Computed values

- TaRu2Al in P4/mmm, No. 123: SevenNet-0 (machine-learned potential) bulk elastic modulus 250 GPa
- TiV2BeGe in I4/mmm, No. 139: DFT (r2SCAN) bulk elastic modulus 164 GPa